According to r²SCAN+rVV10, ScRbGeCl6 in P312 has an energy offset between the first and second valence bands of 1.32 eV.
At the r2SCAN level, Ti6C2N in P4_2/mnm shows a calculated band gap of 0.00 eV.
According to r2SCAN, Ag2CuMg3 in P4/mmm has a free-carrier plasma energy without interband screening of 8.34 eV, an unscreened plasma energy (minimum over polarisation directions) of 8.17 eV, a lowest plasmon energy of 9.01 eV, a −ε_1/ε_2 at 633 nm of 0.62, an opaque-surface solar absorptance α_sol of 18 % and a light transmittance τ_v of a 10 nm layer of 20 %.
According to r²SCAN+rVV10, GaZnPS in R3m has a mean atomic volume of 20.2 Å³/atom.
According to r²SCAN+rVV10, AgSrSb in P-62m has an ε″ (interband, 0.5 eV) of 1.8, an ε″ (interband, 0.75 eV) of 1.9, an ε″ (interband, 1 eV) of 2.0, an ε″ (interband, 1.25 eV) of 2.7, an ε″ (interband, 1.5 eV) of 6.9 and an ε″ (interband, 2 eV) of 9.7.
According to r2SCAN, AgCu2RbTeSe in Cm has an E_f of -0.43 eV per atom.
At the r²SCAN+U level, KCo4P3O12 in Pnnm shows an energy above the hull (EAH) of 2 meV per atom and a density ρ of 3.78 g/cm3.
According to r2SCAN, NaGd2RuO6 in P21/c has a hole effective mass along b of 3.0 m₀ and an effective hole mass along a direction tilted 22° from the normal to the b–c plane of 4.2 m₀.
According to r²SCAN+U, RuNi2Na3O6 in C2/m has an electron effective mass along a of 0.95 m₀ and an effective electron mass in the b direction of 0.97 m₀.
According to GW (G0W0 from HSE06), AgCdGaTe3 in Cm has a calculated band gap of 1.04 eV.
At the r²SCAN+SOC level, holes in LaB2C2 in P4/mbm (remark: The undoped crystal's own electrons and holes change the coefficient by 10 μV/K or more up to 10²¹ per cm³ at 300 K, up to 10²¹ at 600 K and up to 10²¹ at 900 K, and the second set's often at heavier doping and lower temperature too. Those values, of which some even have their sign reversed, hang on the overlap, and on giving electrons and holes the same relaxation time. r2SCAN can close a real gap) shows a thermopower at 600 K for a doping level of 1e+18 cm⁻³ of -8 uV/K, a thermopower at 600 K for a doping level of 1e+19 cm⁻³ of -8 uV/K, a thermopower at 600 K for a doping level of 1e+20 cm⁻³ of -8 uV/K and a thermopower at 600 K for a doping level of 1e+21 cm⁻³ of -8 uV/K.
According to r²SCAN+rVV10, BeO(11-20) [P6_3mc] covered by ZrB2(10-11) [P6/mmm] (remark: this method failed a lab check: work of separation) has an ideal work of separation of 0.50 J m⁻².
At the r2SCAN level, Al2Rh3Nb in P4/mmm shows a C11 of 403 GPa, a C12 of 117 GPa, a C13 of 156 GPa, a C33 of 364 GPa, a C44 of 131 GPa and a C66 of 98.6 GPa.
At the BEEF-vdW level, ZnAgMg in P-6m2 shows a density of states N(E) averaged over approximately E_F ± 0.4 eV of 0.270 states/eV per atom.
At the r²SCAN+U and HSE06 level, MnCsP4O12 in P2_1 (remark: signs depend on the cell's orientation) shows a piezoelectric coefficient e14 of -0.13 C m⁻², a piezoelectric coefficient e16 of -0.06 C m⁻², a piezoelectric coefficient e21 of -0.03 C m⁻², a piezoelectric coefficient e22 of -0.18 C m⁻², a piezoelectric coefficient e23 of -0.08 C m⁻² and a piezoelectric coefficient e25 of -0.03 C m⁻².
According to DD-RSH-CAM, Sn on the In site in InSbS3 in Pnma (remark: further charges may be stable) has a transition level ε(-/+) measured from the VBM of 1.99 eV and a transition level ε(-/+) measured down from the CBM of 0.25 eV.